DFT-r2SCAN gives NaZn4SnAs2 [P-6m2, #187] a unit-cell volume of 169.9 Å³ and a number of atoms in the cell of 8.

MACE-MPA-0 (machine-learned potential) gives CsLiAg4Bi2 [P3m1, #156] a unit-cell volume of 236.3 Å³, a number of formula units Z of 1 and a volume per atom of 29.54 Å³.

PET-MAD-S 1.6 (machine-learned potential) predicts that InP [Cmc21, #36] has a unit-cell volume (Z = 4) of 205.7 Å³.

r²SCAN+rVV10 gives CsAgHfBr6 [P-31c, #163] a unit-cell volume of 692.8 Å³ and a number of formula units Z of 2.

DFT (LDA) predicts that 2H-PbI2 has a unit-cell volume of 117.4 Å³ and a number of formula units Z of 1.

DFT-HSE06 gives InAlPb2 [P4/mmm, #123] (remark: doubtful: it relaxed to a cell whose proportions differ from the given one's by over 8%) a unit-cell volume of 108.0 Å³ and a number of atoms in the cell of 4.

DFT (LDA) gives Ca2SbH [P4/nmm, #129] a unit-cell volume of 170.1 Å³ and a number of atoms in the cell of 8.

HSE12s predicts that Ti3Si2O [C2/m] has a unit-cell volume of 326.4 Å³ and a number of formula units Z of 4.

DFT-PBE gives CaHBr [P63/mmc] a unit-cell volume of 116.9 Å³, a number of formula units Z of 2 and a volume per atom of 19.48 Å³.

DFT (LDA) gives KYNb2O6 [I-42m, #121] a unit-cell volume of 238.5 Å³ and a number of formula units Z of 2.

r²SCAN+rVV10 gives Ga2Sn3Bi2 [Pnnm, #58] a unit-cell volume of 372.4 Å³ and a number of atoms in the cell of 14.

DFT-r2SCAN predicts that HfTiCN [I41md] has a unit-cell volume of 176.2 Å³ and a number of atoms in the cell of 16.